When Ca6Au5 in Immm is calculated with r2SCAN meta-GGA, the cell volume is 561.2 Å³ and the number of formula units Z is 2.
We ran r2SCAN meta-GGA on Ti3WCu2 in P4/mmm and found that its cell volume V (Z = 1) is 89.41 Å³ and its volume per atom is 14.90 Å³.
We ran MACE-MPA-0 (machine-learned potential) on Y3AlO6 in R3 and found that its volume of the conventional unit cell (hexagonal axes) is 390.4 Å³ and its number of formula units Z is 3.
When Cu3SbTe2S2 in Cmm2 is calculated with optPBE-vdW, the volume of the unit cell is 395.0 Å³ and the number of formula units Z is 2.
We ran r2SCAN+rVV10 on Sr2RuC18H18Br6 in P-1 and found that its unit cell volume is 543.6 Å³ and its number of atoms in the cell is 45.
We ran DFT (PBEsol) on Ni4BGe in P4/mmm and found that its volume of the unit cell is 66.78 Å³ and its number of atoms in the cell is 6.
We ran r2SCAN meta-GGA on orthorhombic BaCu2S2 and found that its unit cell volume (Z = 4) is 385.2 Å³.
When wurtzite CdO in P63mc is calculated with DFT (PBEsol), the unit cell volume (4 atoms) is 64.19 Å³.